Formula, Symmetry, Functional, Remark, Result
MnCoGe, "P-62m, no. 189", PET-OMat-S (machine-learned potential), -, unit cell volume (9 atoms) 117.2 Å³
Ti3Pt3Al2, "Cmcm, no. 63", r²SCAN, -, unit cell volume 519.4 Å³; number of atoms in the cell 32
La2RuI, "P6_3/mmc, no. 194", r2SCAN+rVV10, -, unit cell volume 247.6 Å³; number of atoms in the cell 8
ScInAlN3, "P2_1/m, no. 11", PBE, -, unit cell volume (12 atoms) 132.4 Å³; volume per atom 11.03 Å³
ordered PtTe0.25S0.75, "I-42m, no. 121", LDA, -, unit cell volume 316.7 Å³; number of atoms in the cell 16
PbCdSeTe, "Cm, no. 8", RPBE, -, unit cell volume (8 atoms) 245.3 Å³
Cs2CoVCl6, Pmma, r2SCAN+U+rVV10, -, unit cell volume 531.8 Å³; number of formula units Z 2
MgRu8Ga23, "C2/m, no. 12", r²SCAN, -, unit cell volume 1126 Å³; number of formula units Z 2
Ag2ZnSnOTe3, Cm, PBEsol, -, unit cell volume 415.2 Å³; number of atoms in the cell 16
TaBeB, "P-6m2, no. 187", r²SCAN, -, unit cell volume (3 atoms) 29.61 Å³
IrAsS, Pca21, r²SCAN, -, unit cell volume (12 atoms) 196.2 Å³
rock-salt SrO, Fm-3m, PBEsol, -, unit cell volume (Z = 4) 135.3 Å³
ordered KCl0.8I0.2, "P4/mmm, no. 123", PET-MAD-S 1.6 (machine-learned potential), -, unit cell volume (10 atoms) 333.7 Å³; volume per atom 33.37 Å³
B2 RuGa, "Pm-3m, no. 221", HSE06, -, unit cell volume 26.86 Å³; number of atoms in the cell 2
Sc6MgAg5, "Immm, no. 71", r²SCAN, -, unit cell volume (24 atoms) 488.2 Å³
Mn2C, I4/mcm, r²SCAN, doubtful, unit cell volume 113.7 Å³; number of atoms in the cell 12
Cu2CdSiTe2S2, C2, r2SCANh, -, unit cell volume (16 atoms) 371.2 Å³; volume per atom 23.20 Å³
B19 VPt, -, r2SCAN+SOC, -, unit cell volume 55.90 Å³; number of atoms in the cell 4
1T-MoS2, -, optB86b-vdW, -, unit cell volume (3 atoms) 52.92 Å³
Cs4NbInP4, P21212, r²SCAN, -, unit cell volume 702.8 Å³; number of atoms in the cell 20; volume per atom 35.14 Å³
CoScO3, "R3c, no. 161", r2SCAN+rVV10, -, "unit cell volume (hexagonal axes, 30 atoms) 290.4 Å³"
AgSbSe2, "P4/mmm, no. 123", PET-OMat-S (machine-learned potential), -, unit cell volume 96.36 Å³; number of formula units Z 1
La2Ni2In, "Pbam, no. 55", r²SCAN, -, unit cell volume 457.4 Å³; number of atoms in the cell 20
ZrAg4, "Immm, no. 71", EAM (force field), -, unit cell volume 182.6 Å³; number of formula units Z 2